Computed values

Formula, Space group, System, Functional, Remark, Highest phonon wavenumber at q = 0 (without LO–TO splitting) [cm-1]
NiPd2Ge4, #166, -, HSE06, without LO-TO splitting, 290
Ga2Se2Te, #109, -, r2SCAN, without LO-TO splitting, 285
HfMnAu4, P4/mmm, -, PBEsol, without LO-TO splitting, 185
SnNi2Zr2, #65, -0.75% biaxial strain in the (010) plane, HSE06, without LO-TO splitting, 255